We ran DFT-r2SCAN on Ga4MgNi5 [No. 123] and found that its average Bader volume of Mg is 5.5 Å3, its average Bader volume of Ni is 14.0 Å3 and its average Bader volume of Ga is 11.9 Å3. We ran r2SCAN+rVV10 on C4H3ClO4 [No. 14] and found that its average Bader volume of C is 7.5 Å3, its average Bader volume of H is 2.7 Å3, its average Bader volume of O is 17.1 Å3 and its average Bader volume of Cl is 29.6 Å3. When KReF8 [P4/nmm] is calculated with DFT-r2SCAN, the average Bader volume of K is 19.7 Å3, the average Bader volume of Re is 7.5 Å3 and the average Bader volume of F is 13.1 Å3. When Bi2La4Sb [No. 122] is calculated with r2SCAN+rVV10, the average Bader volume of La is 26.4 Å3, the average Bader volume of Bi is 43.7 Å3 and the average Bader volume of Sb is 42.3 Å3. When FeRuSb4 [P2/m] is calculated with DFT-r2SCAN, the average Bader volume of Fe is 13.2 Å3, the average Bader volume of Ru is 18.4 Å3 and the average Bader volume of Sb is 23.8 Å3. When Ba14CaN6Na21 [No. 12] is calculated with DFT-r2SCAN, the average Bader volume of Na is 47.3 Å3, the average Bader volume of Ba is 41.5 Å3, the average Bader volume of Ca is 11.5 Å3 and the average Bader volume of N is 20.7 Å3. We ran DFT-r2SCAN on Sr3CaRhO6 [R-3c] and found that its average Bader volume of Sr is 16.3 Å3, its average Bader volume of Ca is 11.8 Å3, its average Bader volume of Rh is 10.7 Å3 and its average Bader volume of O is 14.1 Å3. We ran r2SCAN+rVV10 on Br6InRh [No. 5] and found that its average Bader volume of In is 15.2 Å3, its average Bader volume of Rh is 14.5 Å3 and its average Bader volume of Br is 33.0 Å3. We ran r2SCAN+U on Ca(VO)2(PO4)2 [Fdd2] and found that its average Bader volume of Ca is 12.2 Å3, its average Bader volume of V is 7.2 Å3, its average Bader volume of P is 2.7 Å3 and its average Bader volume of O is 13.4 Å3. We ran DFT-r2SCAN on La14MgSc [No. 123] and found that its average Bader volume of La is 36.1 Å3, its average Bader volume of Sc is 28.0 Å3 and its average Bader volume of Mg is 31.9 Å3. When AgLaSi2 [No. 11] is calculated with DFT-r2SCAN, the average Bader volume of La is 22.7 Å3, the average Bader volume of Ag is 20.4 Å3 and the average Bader volume of Si is 20.3 Å3. When yellow-phase CsI3Sn is calculated with r2SCAN+rVV10, the average Bader volume of Cs is 39.2 Å3, the average Bader volume of Sn is 25.8 Å3 and the average Bader volume of I is 50.6 Å3.